Simulation summary

Within rigid-ion Morse (force field), Ba$_3$SrO$_4$ (barium strontium oxide) (No. 65) is found to have a unit cell volume of 317.3 Å³, a number of formula units Z of 2 and a volume per atom of 19.83 Å³.

intermetallic ZrTa$_2$Ir$_2$Ga$_2$ (No. 166) was studied in PET-OMat-S (machine-learned potential), where its unit cell volume (hexagonal axes, Z = 3) equals 388.5 Å³.

GeSiO$_4$ (No. 13) was studied in PBEsol, where its unit cell volume (12 atoms) equals 101.5 Å³.

Within r2SCANh, Sn$_8$Zn$_3$Cd$_4$NiSb$_{16}$ (No. 82) is found to have a unit cell volume of 2076 Å³ and a number of atoms in the cell of 64.

Within PBE, SnTiCaPbO$_6$ (No. 216) is found to have a unit cell volume (40 atoms) of 515.9 Å³ and a volume per atom of 12.90 Å³.

B1 sodium bromide was studied in LDA, where its unit cell volume equals 193.4 Å³ and its number of atoms in the cell equals 8.

Within PET-MAD-S 1.6 (machine-learned potential), AgCu8 (R-3) is found to have a unit cell volume (hexagonal axes) of 328.6 Å³ and a number of formula units Z of 3.

Within MACE-MPA-0 (machine-learned potential), sodium trisulfide (No. 36) (remark: doubtful: it relaxed to a cell whose proportions differ from the given one's by over 8%) is found to have a unit cell volume of 461.5 Å³, a number of formula units Z of 4 and a volume per atom of 23.08 Å³.